| Compound | Space group | Functional | Remark | Total spin moment [μB/formula unit] |
|---|---|---|---|---|
| Ba2AgIO6 | R-3 | HSEsol | - | 0.00 |
| CaYbIn₄ | P-6m2, #187 | r²SCAN | - | 0.00 |
| sulvanite-type Cu₃TaS₄ | - | HSEsol | - | 0.00 |
| FeIr₂Ni | P4/mmm, #123 | GGA-PBE | doubtful; other calculations of this phase find no net moment | 3.68 |